Simulation summary

r2SCAN meta-GGA predicts that a (1 9 1) slab of AlPt8 [Cmmm] has a r2SCAN-calculated energy of nondissociative adsorption of H2O of -0.76 eV.